When Cd3SSeTe (C222_1) is calculated with LDA, the cell volume per atom is 28.3 Å³/atom.

We ran r2SCAN+rVV10 on AgRb2Te4V (Fddd) and found that its cell volume per atom is 36.0 Å³/atom.